P-6m2 NbN(10-10) on a Fd-3m C(100) substrate
functional: r2SCAN+rVV10
shortest distance across: 1.47 Å

Pm-3m HfIr₃(110) on a Cm ScAl₃N₄(010) [wurtzite (11-20)] substrate
functional: r2SCAN+rVV10
shortest distance across: 1.95 Å
interface dipole: 1.26 eV

Fd-3m NdMg2(100) on Fm-3m PbSe(100)
functional: r2SCAN+rVV10
shortest distance across: 2.65 Å

P2₁/c Ag₂SiS₃(10-1) on a Fd-3m Si(111) substrate
functional: r2SCAN+rVV10
shortest distance across: 2.20 Å

P3₂21 SiO₂(10-10) on a Fdd2 PdF₄(100) substrate
functional: r2SCAN+rVV10
shortest distance across: 1.44 Å

Fd-3m ZnGa₂O₄(100) on a P4mm BaTiO₃(110) substrate, lattice match 3
functional: r2SCAN+rVV10
shortest distance across: 1.94 Å
interface dipole: 2.45 eV

Pm-3m LaB₆(111) on a P-3m1 La₂O₃(0001) substrate
functional: r2SCAN+rVV10
shortest distance across: 1.51 Å
interface dipole: 1.04 eV

I4₁md NbAs(103) on a P-4m2 AlGaAs₂(100) [zincblende (110)] substrate, lattice match 2
functional: r2SCAN+rVV10
shortest distance across: 2.42 Å
interface dipole: 0.280 eV